| crystal | space group | functional | result |
|---|---|---|---|
| YNiGe | Imm2 | r²SCAN | distance to the convex hull 8 meV/atom; atomisation energy per atom 5.04 eV/atom; D(E$_{F}$) 0.42 per eV per atom; bare Sommerfeld coefficient 2.97 mJ/(mol K²); calculated density 6.90 g/cm^3 |
| Ca$_{3}$Al$_{2}$Si$_{4}$ | C2/m | r²SCAN | distance to the convex hull 27 meV/atom; atomisation energy per atom 4.01 eV/atom; D(E$_{F}$) 0.06 per eV per atom; bare Sommerfeld coefficient 1.26 mJ/(mol K²); calculated density 2.48 g/cm^3 |
| Sr$_{2}$Ag$_{5}$Zn$_{4}$ | Fmmm | r²SCAN | distance to the convex hull 39 meV/atom; atomisation energy per atom 2.36 eV/atom; D(E$_{F}$) 0.36 per eV per atom; bare Sommerfeld coefficient 9.3 mJ/(mol K²); calculated density 6.91 g/cm^3 |
| VCrMn$_{2}$ | Fm-3m | r²SCAN | distance to the convex hull 0.0 meV/atom; atomisation energy per atom 3.80 eV/atom; D(E$_{F}$) 0.29 per eV per atom; bare Sommerfeld coefficient 2.76 mJ/(mol K²); calculated density 6.38 g/cm^3 |
| Ca$_{3}$AgAl$_{3}$ | C2/m | r²SCAN | distance to the convex hull 63 meV/atom; atomisation energy per atom 3.11 eV/atom; D(E$_{F}$) 0.65 per eV per atom; bare Sommerfeld coefficient 10.71 mJ/(mol K²); calculated density 2.83 g/cm^3 |
| NaYPd$_{6}$O$_{8}$ | Pm-3 | r²SCAN | distance to the convex hull 0.0 meV/atom; atomisation energy per atom 4.55 eV/atom; D(E$_{F}$) 0.14 per eV per atom; bare Sommerfeld coefficient 5.4 mJ/(mol K²); calculated density 7.66 g/cm^3 |
| Y$_{6}$GeAs$_{2}$S$_{3}$ | C2/m | r²SCAN | distance to the convex hull 16 meV/atom; atomisation energy per atom 5.56 eV/atom; D(E$_{F}$) 0.25 per eV per atom; bare Sommerfeld coefficient 7.1 mJ/(mol K²); calculated density 5.09 g/cm^3 |
| Mn2Pd9Sn | P4/mmm | r²SCAN | distance to the convex hull 10 meV/atom; atomisation energy per atom 4.28 eV/atom; D(E$_{F}$) 0.67 per eV per atom; bare Sommerfeld coefficient 18.8 mJ/(mol K²); calculated density 10.78 g/cm^3; heat of formation with spin-orbit effects included -0.396 eV/atom |
| Pt$_{9}$InGa$_{2}$ | P4/mmm | r²SCAN | distance to the convex hull 17 meV/atom; atomisation energy per atom 5.38 eV/atom; D(E$_{F}$) 0.70 per eV per atom; bare Sommerfeld coefficient 19.7 mJ/(mol K²); calculated density 18.12 g/cm^3; heat of formation with spin-orbit effects included -0.421 eV/atom |
| Sc$_{6}$AgGa$_{3}$ | P2$_{1}$/m | r²SCAN | distance to the convex hull 91 meV/atom; atomisation energy per atom 4.00 eV/atom; D(E$_{F}$) 0.70 per eV per atom; bare Sommerfeld coefficient 16.5 mJ/(mol K²); calculated density 4.85 g/cm^3 |
| MoCo$_{2}$Rh | Ama2 | r²SCAN | distance to the convex hull 99 meV/atom; atomisation energy per atom 5.13 eV/atom; D(E$_{F}$) 0.61 per eV per atom; bare Sommerfeld coefficient 5.80 mJ/(mol K²); calculated density 10.48 g/cm^3 |
| Ni2PdPtSi2 | P4mm | r²SCAN | distance to the convex hull 0.0 meV/atom; atomisation energy per atom 5.40 eV/atom; D(E$_{F}$) 0.13 per eV per atom; bare Sommerfeld coefficient 1.86 mJ/(mol K²); calculated density 10.44 g/cm^3; heat of formation with spin-orbit effects included -0.646 eV/atom |
| LaPdCuAu | R3m | r²SCAN | distance to the convex hull 71 meV/atom; atomisation energy per atom 4.44 eV/atom; D(E$_{F}$) 0.35 per eV per atom; bare Sommerfeld coefficient 3.32 mJ/(mol K²); calculated density 10.08 g/cm^3; heat of formation with spin-orbit effects included -0.613 eV/atom |
| Ba$_{2}$SbAs$_{2}$ | P4/mbm | r²SCAN+rVV10 | distance to the convex hull 87 meV/atom; atomisation energy per atom 3.71 eV/atom; D(E$_{F}$) 0.56 per eV per atom; bare Sommerfeld coefficient 6.55 mJ/(mol K²); calculated density 5.90 g/cm^3; heat of formation with spin-orbit effects included -1.036 eV/atom |
| La₄GeAsI₂ | P2/m, no. 10 | r²SCAN+rVV10 | distance to the convex hull 1 meV/atom; atomisation energy per atom 4.85 eV/atom; D(E$_{F}$) 0.49 per eV per atom; bare Sommerfeld coefficient 9.28 mJ/(mol K²); calculated density 6.10 g/cm^3; heat of formation with spin-orbit effects included -1.471 eV/atom |
| ScMgCu$_{2}$Ga$_{2}$ | P-3m1 | r²SCAN | distance to the convex hull 51 meV/atom; atomisation energy per atom 3.58 eV/atom; D(E$_{F}$) 0.41 per eV per atom; bare Sommerfeld coefficient 5.76 mJ/(mol K²); calculated density 5.81 g/cm^3 |
| Pd$_{2}$ZnAl | Fm-3m | r²SCAN | distance to the convex hull 12 meV/atom; atomisation energy per atom 4.06 eV/atom; D(E$_{F}$) 0.34 per eV per atom; bare Sommerfeld coefficient 3.20 mJ/(mol K²); calculated density 9.02 g/cm^3 |
| Y$_{2}$Co$_{2}$Sn | Cmmm | r²SCAN | distance to the convex hull 87 meV/atom; atomisation energy per atom 4.61 eV/atom; D(E$_{F}$) 0.33 per eV per atom; bare Sommerfeld coefficient 3.90 mJ/(mol K²); calculated density 6.58 g/cm^3; heat of formation with spin-orbit effects included -0.416 eV/atom |
| Cu$_{8}$Zn$_{2}$Ga | Immm | r²SCAN | distance to the convex hull 81 meV/atom; atomisation energy per atom 3.37 eV/atom; D(E$_{F}$) 0.31 per eV per atom; bare Sommerfeld coefficient 8.1 mJ/(mol K²); calculated density 8.42 g/cm^3 |
| NiIrZnGa | F-43m | r²SCAN | distance to the convex hull 10 meV/atom; atomisation energy per atom 4.39 eV/atom; D(E$_{F}$) 0.45 per eV per atom; bare Sommerfeld coefficient 4.20 mJ/(mol K²); calculated density 12.46 g/cm^3; heat of formation with spin-orbit effects included -0.351 eV/atom |
| Zr$_{3}$Pt$_{2}$AuAl$_{3}$ | P-62m | r²SCAN | distance to the convex hull 47 meV/atom; atomisation energy per atom 5.70 eV/atom; D(E$_{F}$) 0.45 per eV per atom; bare Sommerfeld coefficient 9.45 mJ/(mol K²); calculated density 9.63 g/cm^3; heat of formation with spin-orbit effects included -0.986 eV/atom |
| Li$_{3}$Ag$_{2}$Ge$_{3}$ | Pn-3m | r²SCAN | distance to the convex hull 127 meV/atom; atomisation energy per atom 2.88 eV/atom; D(E$_{F}$) 0.18 per eV per atom; bare Sommerfeld coefficient 3.44 mJ/(mol K²); calculated density 5.82 g/cm^3 |
| HfAl$_{2}$Si | Cmcm | r²SCAN | distance to the convex hull 85 meV/atom; atomisation energy per atom 4.90 eV/atom; D(E$_{F}$) 0.29 per eV per atom; bare Sommerfeld coefficient 2.68 mJ/(mol K²); calculated density 6.63 g/cm^3; heat of formation with spin-orbit effects included -0.349 eV/atom |
| La$_{3}$Co$_{3}$Cu | Cmcm | r²SCAN | distance to the convex hull 82 meV/atom; atomisation energy per atom 4.28 eV/atom; D(E$_{F}$) 0.60 per eV per atom; bare Sommerfeld coefficient 9.87 mJ/(mol K²); calculated density 7.46 g/cm^3 |
| MgMnRh$_{4}$Ga$_{2}$ | P4/mmm | r²SCAN | distance to the convex hull 0.0 meV/atom; atomisation energy per atom 4.76 eV/atom; D(E$_{F}$) 0.41 per eV per atom; bare Sommerfeld coefficient 7.76 mJ/(mol K²); calculated density 9.52 g/cm^3 |
| NbNi$_{4}$Ge$_{2}$ | P4$_{2}$/mnm | r²SCAN | distance to the convex hull 88 meV/atom; atomisation energy per atom 4.96 eV/atom; D(E$_{F}$) 0.77 per eV per atom; bare Sommerfeld coefficient 12.74 mJ/(mol K²); calculated density 8.86 g/cm^3 |
| La2MnC2 | C2/m | r²SCAN | distance to the convex hull 95 meV/atom; atomisation energy per atom 5.44 eV/atom; D(E$_{F}$) 0.35 per eV per atom; bare Sommerfeld coefficient 4.10 mJ/(mol K²); calculated density 6.50 g/cm^3 |
| Y$_{2}$IrGa$_{8}$ | P4/mmm | r²SCAN | distance to the convex hull 34 meV/atom; atomisation energy per atom 4.04 eV/atom; D(E$_{F}$) 0.34 per eV per atom; bare Sommerfeld coefficient 8.8 mJ/(mol K²); calculated density 7.57 g/cm^3; heat of formation with spin-orbit effects included -0.575 eV/atom |
| Ag$_{2}$MnAsSe$_{4}$ | I-4 | r²SCAN+rVV10 | distance to the convex hull 103 meV/atom; atomisation energy per atom 3.19 eV/atom; D(E$_{F}$) 0.08 per eV per atom; bare Sommerfeld coefficient 1.44 mJ/(mol K²); calculated density 5.36 g/cm^3 |
| rhombohedral Dy$_{2}$Zn$_{17}$ | - | r²SCAN | distance to the convex hull 0.0 meV/atom; D(E$_{F}$) 0.21 per eV per atom; bare Sommerfeld coefficient 9.3 mJ/(mol K²); calculated density 8.16 g/cm^3 |
| LiMg$_{4}$PdAu$_{2}$ | R-3m | r²SCAN | distance to the convex hull 0.0 meV/atom; atomisation energy per atom 3.01 eV/atom; D(E$_{F}$) 0.28 per eV per atom; bare Sommerfeld coefficient 5.36 mJ/(mol K²); calculated density 7.39 g/cm^3; heat of formation with spin-orbit effects included -0.603 eV/atom |
| Sc$_{6}$P$_{2}$OS$_{3}$ | C2/m | r²SCAN | distance to the convex hull 104 meV/atom; atomisation energy per atom 5.65 eV/atom; D(E$_{F}$) 0.32 per eV per atom; bare Sommerfeld coefficient 9.1 mJ/(mol K²); calculated density 3.60 g/cm^3 |